Simulation summary

At the PBEsol+DMFT at 600 K level, YRuSiO6 (space group P-31c) (double counting: following, bands: pbesol, kelvin: 600) shows a DMFT magnetic-ion character of the band-edge states (lesser of the two edge values, 0 if there is no gap or a broad band defines it) of 51 %.
According to r2SCAN meta-GGA, the Ba-Ca compound Ba5Ca (space group P4/mmm) has a volume of 63.2 Å3/atom.
According to r2SCAN+U shifted to the HSE06 gap, Li5UO5 (space group C2/m) has a refractive index in the long-wavelength limit of 1.82, an ε_inf of 3.30, an index of refraction at 589 nm of 1.85, an optical anisotropy Δn in the long-wavelength limit of 0.031, a 589 nm birefringence of 0.032 and an Abbe number of 36.
At the r2SCAN+SOC level, valence-band holes in magnesium zinc oxide MgZnO2 (space group R-3m) shows a maximum power factor per unit relaxation time (PF/τ) at room temperature of 47 ×10¹⁰ W/(m K² s), a maximum power factor per unit relaxation time (PF/τ) at 600 K of 110 ×10¹⁰ W/(m K² s) and a maximum power factor per unit relaxation time (PF/τ) at 900 K of 140 ×10¹⁰ W/(m K² s).